[HSE06] hexagonal MgZr4InC2 (P-6m2) (remark: doubtful: it includes the strain energy of another functional's geometry): E_form = -0.72 eV per atom
[r2SCAN+rVV10] NbS3-I (P-1): E_form = -0.95 eV per atom
[LDA] hexagonal BaRu3Cu2 (P6/mmm): E_form = 0.42 eV per atom
[r2SCAN] Cs2TiO(P2O7) (Pnma): E_form = -2.67 eV per atom
[r2SCAN+rVV10] monoclinic AlH5 (P2/m): E_form = -0.02 eV per atom
[PET-MAD-S 1.6+D3(BJ) (machine-learned potential)] rhombohedral In7AlP8 (R3m): E_form = -0.39 eV per atom
[r2SCAN] TiCoRuGe (F-43m): E_form = -0.55 eV per atom
[r2SCAN+rVV10] orthorhombic BaPd2Sb (Pmmn): E_form = -0.83 eV per atom